Calculated properties

YNiGe (#62) / DFT-r2SCAN / SC gap 0.073 meV / λ_L 65 nm / ξ 810 nm / phonon-enhanced Sommerfeld coefficient 5.5 mJ/(K² mol of formula units) / spin-summed density of states at the Fermi energy 0.54 per eV per atom / ħω_p 3.6 eV
Sc₃IrZn₃Ge₂ (#189) / DFT-r2SCAN / SC gap 0.10 meV / λ_L 76 nm / ξ 510 nm / phonon-enhanced Sommerfeld coefficient 15 mJ/(K² mol of formula units) / spin-summed density of states at the Fermi energy 0.49 per eV per atom / ħω_p 3.2 eV